According to PET-OMat-S (machine-learned potential), strontium tin cadmium antimonide (SrSnCdSb₂) (Cmc2₁, orthorhombic) has a cell volume V (Z = 4) of 629.4 Å³ and a volume per atom of 31.47 Å³.
According to DFT (PBEsol), indium aluminum gallium antimonide (InAl₂Ga₂Sb₅) (Imm2, orthorhombic) has a cell volume V of 600.3 Å³ and a number of atoms in the cell of 20.
According to rigid-ion Morse (force field), strontium tin oxide (Sr₂SnO₄) (Cmce, orthorhombic) has a unit-cell volume (28 atoms) of 420.7 Å³.
At the PET-OMat-S (machine-learned potential) level, Cu₃AgIn₅ intermetallic (I4̄m2, tetragonal) shows a unit cell volume (18 atoms) of 377.0 Å³ and a volume per atom of 20.95 Å³.
At the MACE-MPA-0 (machine-learned potential) level, Hf2NbVO8 (Cmm2) shows a volume of the conventional unit cell (24 atoms) of 295.2 Å³ and a volume per atom of 12.30 Å³.
According to DFT (PBEsol), La₄PSTe₂ (P2/m, monoclinic) has a cell volume of 231.4 Å³ and a number of atoms in the cell of 8.
At the PET-MAD-S 1.6 (machine-learned potential) level, O₆PbRaTe (P312, trigonal) shows a unit cell volume (Z = 1) of 155.1 Å³ and a volume per atom of 17.24 Å³.
At the r2SCAN meta-GGA level, CSi₃ (Cmcm, orthorhombic) shows a unit-cell volume (Z = 4) of 237.8 Å³.
At the PET-OMAD-S (machine-learned potential) level, GeSi₁₁ (Pmm2, orthorhombic) shows a unit cell volume (Z = 1) of 242.7 Å³.
At the r2SCAN+rVV10 level, Na₂CaHg intermetallic (P4mm, tetragonal) shows a volume of the conventional unit cell (16 atoms) of 506.2 Å³.
At the r2SCAN+rVV10 level, BrH₂Y (R3̄m, rhombohedral) shows a unit-cell volume (hexagonal axes) of 374.2 Å³ and a number of atoms in the cell of 24.
At the DFT (PBEsol) level, Na2LiCa6N3Te3 (C2/m) shows a cell volume V of 629.5 Å³, a number of formula units Z of 2 and a volume per atom of 20.98 Å³.